First-principles data

Zr3Te4 (P63/m, #176)
functional: r2SCAN+rVV10
G: 31.0 GPa
elastic modulus (E): 77.1 GPa
Poisson's ratio: 0.24
calculated density: 6.19 g/cc
modulus of hydrostatic compression: 50.1 GPa
universal anisotropy index A^U: 0.44

La2SnO5 (Pbam, #55), n-type conduction
functional: HSE06 + SOC
thermoelectric power at 900 K and a carrier density of 1e+18 cm⁻³: -543 μV/K
thermoelectric power at 900 K and a carrier density of 1e+19 cm⁻³: -348 μV/K
thermoelectric power at 900 K and a carrier density of 1e+20 cm⁻³: -177 μV/K

Na(110)/Ti3Se4(10-10) interface
functional: r2SCAN+rVV10
work of separation (WoS): 1.06 J/m²
shortest nearest-neighbor distance across the interface: 2.87 angstrom
contact potential difference: -1.67 eV

Ba2P7Br (P21/m, #11), n-type conduction
functional: r2SCAN + SOC
thermoelectric power at 300 K and a carrier density of 1e+18 cm⁻³: -521 μV/K
thermoelectric power at 300 K and a carrier density of 1e+19 cm⁻³: -326 μV/K
thermoelectric power at 300 K and a carrier density of 1e+20 cm⁻³: -150 μV/K
thermoelectric power at 300 K and a carrier density of 1e+21 cm⁻³: -56 μV/K

C8H20N2O2Sn (Aea2, #41)
functional: r2SCAN+rVV10
tin 5p occupation number per atom: 1.4
occupied Sn 5p band center relative to the valence band maximum: -2.04 eV
carbon 2p occupation number per atom: 3.0
occupied C 2p band center relative to the valence band maximum: -5.94 eV
oxygen 2p occupation number per atom: 4.8
occupied O 2p band center relative to the valence band maximum: -2.98 eV

Nb5Au2 (I4/mmm, #139)
functional: r²SCAN
elastic constant C11: 240 GPa
elastic constant C12: 163 GPa
elastic constant C13: 140 GPa
elastic constant C33: 270 GPa
elastic constant C44: 18.5 GPa
elastic constant C66: 63.8 GPa

SrZn2O3 (Immm, #71), cobalt-for-zinc substitution
functional: r2SCAN with HSE06 band edges
remark: further charges may be stable
no. of unpaired e⁻ (charge +2): 3
no. of unpaired e⁻ (charge 0): 3

NaInI4 (I-4)
functional: HSE06
calculated band-gap energy: 3.74 eV

Y3SnN (Cmcm, #63)
functional: r²SCAN
magnetic moment: 0.00 μ_B/atom

ordered Mg2.75Zn2.25Cu (Cmmm, #65)
functional: r²SCAN
copper 3d density of states at the Fermi energy per eV per copper atom: 0.047
zinc 3d density of states at the Fermi energy per eV per zinc atom: 0.005

ordered MgTe0.75Se0.25 (P-4m2, #115), absolute temperature 300 K
functional: r2SCAN+rVV10
frequency at 50% cumulative lattice thermal conductivity for 100 nm grains: 53 cm^-1
frequency at 90% cumulative lattice thermal conductivity for 100 nm grains: 91 cm^-1

BaTa2O6 (Pmma), electrons
functional: r2SCAN + SOC
thermoelectric power at 900 K and a carrier density of 1e+18 cm⁻³: -668 μV/K
thermoelectric power at 900 K and a carrier density of 1e+19 cm⁻³: -470 μV/K
thermoelectric power at 900 K and a carrier density of 1e+20 cm⁻³: -273 μV/K
thermoelectric power at 900 K and a carrier density of 1e+21 cm⁻³: -99 μV/K

Cs2Ti(IO3)6 (R-3, #148)
functional: r²SCAN
vibrational contribution to the free energy at 50 K: 59 meV/atom
vibrational contribution to the free energy at 100 K: 56 meV/atom
vibrational contribution to the free energy at 200 K: 41 meV/atom
vibrational contribution to the free energy at 298 K: 18 meV/atom
vibrational contribution to the free energy at 600 K: -90 meV/atom
vibrational contribution to the free energy at 1000 K: -289 meV/atom

PrEu2TaO6 (P21/c, #14)
functional: hybrid HSE06, Reuss's bound at 300 K
HSE06 bulk modulus (Reuss average) at 300 K: 133.0 GPa

Pt4Sn (I4/m, #87)
functional: r²SCAN
platinum 5d occupation number per atom: 9.1
centre of gravity of the occupied Pt 5d states with respect to the Fermi energy: -3.27 eV
tin 5s occupation number per atom: 1.3
centre of gravity of the occupied Sn 5s states with respect to the Fermi energy: -9.00 eV
tin 5p occupation number per atom: 2.6
centre of gravity of the occupied Sn 5p states with respect to the Fermi energy: -5.05 eV

Fm-3m Mg2Ge(110) on F-43m YPtSb(110)
functional: r2SCAN+rVV10
work of separation (WoS): 1.84 J/m²
shortest nearest-neighbor distance across the interface: 2.64 angstrom
interfacial dipole shift: -0.0811 eV

PtAg3Au4 (Immm, #71)
functional: r²SCAN
ΔEf: -0.01 eV atom⁻¹

Ho6NpO12 (R-3, #148)
functional: r²SCAN
volume per atom: 13.7 Å3/atom

K3NbO2Se2 (Fmm2)
functional: PBEsol
calculated band-gap energy: 2.81 eV

NbP(001)/tetragonal BaTiO3(110) interface
functional: r2SCAN+rVV10
shortest nearest-neighbor distance across the interface: 1.95 angstrom

AuSb2As (Cm, #8)
functional: r²SCAN
volume-normalised absorption cross-section of a small spherical particle in water over 400–700 nm: 7.5 μm²/μm³
volume-normalised absorption cross-section of a small spherical particle in water over 700–1350 nm: 2.8 μm²/μm³

CaAg2GaGe (I4mm, #107)
functional: PBEsol
ΔEf: -0.34 eV atom⁻¹

Na2CuSbS4 (I-42m, #121)
functional: r²SCAN
lowest zone-centre optic mode frequency (negative when imaginary): 72.90 cm^-1

CaLaAlGeTe2 (0001) surface (R-3m, #166)
functional: r2SCAN+rVV10
surface formation energy: 0.14 J/m²